Computed values

Compound; Symmetry; Method; Result
Cs2TlMnH6; Fm-3m; vdW-DF-C09; "conventional cell volume 659.9 Å³; number of atoms in the cell 40"
zinc oxide (ZnO); I4/m; PET-OMat-S+D3(BJ) (machine-learned potential); "unit cell volume (Z = 8) 230.9 Å³; volume per atom 14.43 Å³"
Ca7MnO8; R-3m; r²SCAN; "volume of the conventional unit cell (hexagonal axes, Z = 3) 641.3 Å³; volume per atom 13.36 Å³"
TaCo4Ge4; C2/m; r²SCAN; "cell volume V 236.7 Å³; number of formula units Z 2"
ZrReS2Te2; P-6m2; PBE+D3(BJ); conventional cell volume (6 atoms) 132.7 Å³
LiSrBi; P4/nmm; r²SCAN; "unit cell volume (6 atoms) 176.1 Å³; volume per atom 29.35 Å³"
In2Al2BAs5; R3m; GGA-PBEsol; unit-cell volume (hexagonal axes, Z = 3) 692.4 Å³
cubic cesium germanium bromide; Pm-3m; LAK; "unit cell volume (Z = 1) 175.5 Å³; volume per atom 35.10 Å³"
TiLiB; Cmcm; GGA-PBEsol; "volume of the conventional unit cell 154.6 Å³; number of atoms in the cell 12"
BiAlO3; P4mm; r²SCAN; unit cell volume (Z = 1) 59.05 Å³
lithium niobate-type zinc metagermanate; -; rev-vdW-DF2; "volume of the conventional unit cell (hexagonal axes) 292.6 Å³; number of formula units Z 6"
CrMnPd4Ga2; P4/mmm; r²SCAN; "cell volume V 116.6 Å³; number of formula units Z 1"
La2ZrS5; Pnma; r²SCAN+rVV10; "cell volume V (Z = 4) 700.2 Å³; volume per atom 21.88 Å³"
Hg3B2Ge3C2; P-6m2; GGA-PBE; "unit-cell volume 178.5 Å³; number of formula units Z 1"
Y2Ag7Al3; P2/m; r²SCAN; unit cell volume (12 atoms) 231.1 Å³
ordered Ga0.5Al1.5BAs3; P1; GGA-PBE; "unit cell volume 241.9 Å³; number of atoms in the cell 12"
ordered PbSe0.25Te0.75; Cmmm; AM05; "unit cell volume 518.4 Å³; number of atoms in the cell 16"
nantokite (copper(I) chloride); -; GGA-PBE; "cell volume V (Z = 4) 161.0 Å³; volume per atom 20.12 Å³"
BiMnF6; P-1; r²SCAN+U+rVV10; "cell volume 417.3 Å³; number of formula units Z 4; volume per atom 13.04 Å³"
Hf2PtBe3; P63/mmc; GGA-PBEsol; unit cell volume (12 atoms) 161.8 Å³
Gd2S3-type yttrium oxide; -; r²SCAN; "unit cell volume 256.0 Å³; number of atoms in the cell 20"
Y-124 (Y-124); -; r²SCAN; cell volume (30 atoms) 402.9 Å³
aluminum vanadate (AlVO4); Cmcm; HSE; "unit-cell volume (Z = 4) 259.1 Å³; volume per atom 10.80 Å³"
Sn2Ge5C; Cmm2; SOGGA; "unit cell volume 351.3 Å³; number of formula units Z 2"